First-principles data

- LaFeSi (P4/nmm): DFT-r2SCAN La RMS displacement per axis at 298 K 0.092 Å, Fe RMS displacement per axis at 298 K 0.100 Å, Si RMS displacement per axis at 298 K 0.096 Å
- CsCa(NO2)3 (R3): DFT-r2SCAN Cs RMS displacement per axis at 298 K 0.144 Å, Ca RMS displacement per axis at 298 K 0.114 Å, N RMS displacement per axis at 298 K 0.148 Å, O RMS displacement per axis at 298 K 0.166 Å
- Pt5Al3 (Pbam): DFT-r2SCAN Pt RMS displacement per axis at 298 K 0.076 Å, Al RMS displacement per axis at 298 K 0.080 Å
- K$_3$MoO(SH)S$_3$ (Pmn2$_1$): r²SCAN+rVV10 K RMS displacement per axis at 298 K 0.155 Å, Mo RMS displacement per axis at 298 K 0.118 Å, O RMS displacement per axis at 298 K 0.153 Å, H RMS displacement per axis at 298 K 0.241 Å, S RMS displacement per axis at 298 K 0.150 Å
- Ti$_3$O (P$\bar{3}$1c): DFT-r2SCAN Ti RMS displacement per axis at 298 K 0.064 Å, O RMS displacement per axis at 298 K 0.067 Å
- Mg$_3$BN$_3$ (P6$_3$/m): DFT-r2SCAN Mg RMS displacement per axis at 298 K 0.070 Å, B RMS displacement per axis at 298 K 0.062 Å, N RMS displacement per axis at 298 K 0.065 Å
- double perovskite Sm$_2$NiMnO$_6$: r²SCAN+U Sm RMS displacement per axis at 298 K 0.066 Å, Ni RMS displacement per axis at 298 K 0.060 Å, Mn RMS displacement per axis at 298 K 0.054 Å, O RMS displacement per axis at 298 K 0.074 Å
- Li2Ag3PuO6 (C2/m): DFT-r2SCAN Li RMS displacement per axis at 298 K 0.133 Å, Ag RMS displacement per axis at 298 K 0.115 Å, Pu RMS displacement per axis at 298 K 0.084 Å, O RMS displacement per axis at 298 K 0.107 Å